Compound; Symmetry; Case; Theory; Lowest direct exciton binding energy [eV]; Energy of the lowest optically active exciton [eV]; Index of refraction n at a wavelength of 589 nm accounting for electron-hole attraction
GaNbO4; C2/m; +4.5% biaxial strain in the (010) plane; HSE06+BSE; 0.977; 4.755; 2.150